First-principles data

| Formula | Symmetry | Method | Formation enthalpy [eV atom⁻¹] |
|---|---|---|---|
| Eu₂Cu(SO₄)₂(TeO₃)₂ | P-1, no. 2 | r²SCAN+U | -1.92 |
| ZnGaCr₄S₈ (zinc gallium chromium sulfide) | F-43m, no. 216 | r2SCAN | -1.01 |